DFT results

formula & symmetry & theory & result \\
\hline
NiMnCr2O6 & R3 & r2SCAN+U & phonon entropy at 50 K 3 J/(mol K); phonon entropy at 100 K 20 J/(mol K); phonon entropy at 200 K 78 J/(mol K); phonon entropy at 298 K 139 J/(mol K); phonon entropy at 600 K 284 J/(mol K); phonon entropy at 1000 K 404 J/(mol K) \\
LaNi4In & F-43m & r2SCAN & E$_{hull}$ 45 meV per atom; cohesive energy (E$_{coh}$) 4.42 eV/atom; density of states at the Fermi energy 0.51 per eV per atom; γ$_{band}$ 7.20 mJ/(mol K²); mass per unit volume 8.92 g cm⁻³ \\
MnNb$_{2}$Se$_{4}$ & No. 12 & r2SCAN & E$_{hull}$ 21 meV per atom; cohesive energy (E$_{coh}$) 4.74 eV/atom; density of states at the Fermi energy 0.25 per eV per atom; γ$_{band}$ 4.13 mJ/(mol K²); mass per unit volume 6.46 g cm⁻³ \\
BaTiN₂ & No. 129 & PBEsol & softest optical mode frequency at q = 0 (negative if unstable) 80.30 cm⁻¹; average linear thermal expansion coefficient at room temperature 8.166 10⁻⁶/K; thermodynamic Grüneisen parameter γ$_{th}$ at room temperature 1.260; constant-pressure heat capacity at room temperature 79.80 J/(mol K); 298.15 K entropy 90.48 J/(mol K) \\